DFT results

Q: What does DFT-PBEsol give for tetragonal tantalum hafnium carbide Ta3HfC4 [No. 123]?
A: The DOS within ~0.2 eV of E_F is 0.308 states/eV per atom, the polycrystalline shear modulus in the Voigt-Reuss-Hill approximation is 219.6 GPa, the Hill Young's modulus E_H is 536.2 GPa, the stiffness matrix element C11 is 594.6 GPa, the stiffness matrix element C12 is 230.7 GPa and the stiffness matrix element C13 is 135.2 GPa.

Task: estimate the AM05 result for rhombohedral lead iron titanium oxide PbFe2TiO6 [No. 146] ((0001) in-plane biaxial strain of +1%).
Answer: highest spin moment of any atom 3.476 μB

Task: estimate the DFT-PBE result for tetragonal intermetallic Nb2Pd2Zn [No. 139].
Answer: calculated bandgap energy 0.00 eV

Task: estimate the r2SCAN+rVV10 result for Ca2PdBr6 [C2/m].
Answer: magnetic moment per atom 0.00 Bohr magnetons per atom